compound, symmetry, case, theory, remark, result
GePdSe, "P2₁3, No. 198", -, DFT-r2SCAN, -, magnetization M 0.00 Bohr magnetons per atom
silver zinc gallium sulfide AgZn₃GaS₅, "P1, No. 1", mobile electrons, HSE06 + spin-orbit coupling, -, thermopower at 900 K for a doping level of 1e+18 cm⁻³ -436 uV/K; thermopower at 900 K for a doping level of 1e+19 cm⁻³ -243 uV/K; thermopower at 900 K for a doping level of 1e+20 cm⁻³ -89 uV/K
"a-La₂O₃–Lu₂O₃ (77 mol% La₂O₃, 23 mol% Lu₂O₃)", -, -, r2SCAN+rVV10, a learned potential made the glass, volumetric mass density 6.722 g/cc; elastic modulus (E) 79.7 GPa; mean coordination of the cations 6.13; bond length averaged over all bonds 2.399 Å; ΔE_f -3.65 eV per atom
molybdenum(III) oxide, "P2₁/m, No. 11", -, DFT-r2SCAN, -, ρ_calc 7.39 g/cc; energy relative to competing phases 162 meV per atom; atomisation energy per atom 5.69 eV per atom; N(E_F) 0.12 per eV per atom